Formula; Symmetry; Theory; ρ × λ (worst axis) [×10⁻¹⁶ Ω m²]
SrAuGa; P63/mmc; r2SCAN meta-GGA; 13.6
Ta3VW6; P21/m; r2SCAN meta-GGA; 10.2
MgMn3Ru3P4; P-6m2; r2SCAN meta-GGA; 32.0
NbMo; P4/nmm, No. 129; r2SCAN meta-GGA; 7.10